r²SCAN gives cesium chromium thorium oxide (Cs2Cr3ThO12) (R32) a volume of the conventional unit cell (hexagonal axes) of 1072 Å³ and a number of atoms in the cell of 54.
r2SCAN+D4 predicts that Cu2Bi2O2SSe (P4mm) has a volume of the conventional unit cell (Z = 1) of 131.6 Å³.
GAM gives palladium platinum silicide (PdPtSi4) (Fdd2) (remark: doubtful: it relaxed to a cell whose proportions differ from the given one's by over 8%) a volume of the conventional unit cell of 731.8 Å³ and a number of atoms in the cell of 48.
PBEsol predicts that zirconium nitride (Zr4N) (Cmce) has a volume of the unit cell (Z = 4) of 375.9 Å³ and a volume per atom of 18.79 Å³.
EAM (force field) predicts that the Cu-Al compound Cu6Al (R-3m) has a unit cell volume (hexagonal axes, Z = 3) of 256.9 Å³.
r²SCAN gives hafnium selenide (Hf3Se4) (P63/m) a cell volume V (14 atoms) of 340.6 Å³.
r²SCAN predicts that actinium sesquioxide (Ac2O3) (P-3m1) has a volume of the unit cell (Z = 1) of 91.70 Å³.
r2SCAN+U predicts that rubidium lithium neptunium oxide (RbLiNpO3) (Cmcm) has a unit-cell volume (Z = 4) of 392.6 Å³ and a volume per atom of 16.36 Å³.